First-principles data

Compound; Symmetry; Functional; Remark; Result
wurtzite MgTe; #186; r²SCAN+rVV10; -; "conventional cell volume 133.8 Å³; number of formula units Z 2"
La2Ir3ZnSn4; #115; DFT-r2SCAN; -; unit cell volume (10 atoms) 223.0 Å³
Mo4S3Se5; #156; rev-vdW-DF2; -; "cell volume V 238.8 Å³; number of formula units Z 1"
Li4RhH4; #87; SevenNet-0 (machine-learned potential); doubtful: it relaxed to a cell whose proportions differ from the given one's by over 8%; volume of the conventional unit cell (18 atoms) 163.8 Å³
Zr2WMo3N6; #149; DFT-r2SCAN; -; "conventional cell volume 128.2 Å³; number of formula units Z 1"
rock-salt SnSe; Fm-3m; r²SCAN+rVV10; -; "volume of the conventional unit cell (8 atoms) 214.2 Å³; volume per atom 26.77 Å³"
TiNb2Ni3Cu3Al3; Imm2; DFT-r2SCAN; -; volume of the conventional unit cell (24 atoms) 319.3 Å³
C16H16BrNO3; P-1; r²SCAN+rVV10; -; "volume of the unit cell 712.6 Å³; number of atoms in the cell 74"
CaCu2O3; C2/c; r²SCAN+U; -; unit cell volume (Z = 16) 1107 Å³
Ca2Al3GaTe8; #6; DFT-r2SCAN; -; "unit-cell volume 450.0 Å³; number of formula units Z 1"
V12Cu3Ni; #139; DFT-r2SCAN; -; volume of the conventional unit cell (Z = 2) 406.8 Å³
La2AgSi; #11; DFT-PBEsol; -; cell volume (8 atoms) 210.2 Å³
WMoSi4; #67; optB88-vdW; -; "volume of the conventional unit cell 335.5 Å³; number of formula units Z 4"
Cu3Pt; #139; r²SCAN-L; -; "volume of the unit cell 102.7 Å³; number of atoms in the cell 8"
Y2AsTe; #160; SCAN+rVV10; -; volume of the conventional unit cell (hexagonal axes, 12 atoms) 322.1 Å³
MgPbO2; #99; r²SCAN+rVV10; -; unit cell volume (Z = 3) 210.5 Å³
TaSbO5; #107; DFT-PBEsol; -; "unit-cell volume (Z = 2) 259.9 Å³; volume per atom 18.56 Å³"
Ag; -; r²SCAN+rVV10; -; unit cell volume (4 atoms) 68.05 Å³
TiNbWN3; Cm; DFT-r2SCAN; -; "cell volume V 122.1 Å³; number of formula units Z 2; volume per atom 10.17 Å³"
Sr3Ge2O7; #139; r²SCAN+rVV10; -; "cell volume 289.4 Å³; number of formula units Z 2; volume per atom 12.06 Å³"
hexagonal close-packed Pd; -; LAK; -; "unit cell volume 32.85 Å³; number of atoms in the cell 2"
TaV4Ni; #65; DFT-PBEsol; -; "unit cell volume 159.7 Å³; number of atoms in the cell 12"
Cu2MgSnTe4; #82; DFT-r2SCAN; -; "conventional cell volume 479.2 Å³; number of atoms in the cell 16; volume per atom 29.95 Å³"
GaAlN2; #156; PET-OMAD-S (machine-learned potential); -; "cell volume V 87.43 Å³; number of atoms in the cell 8"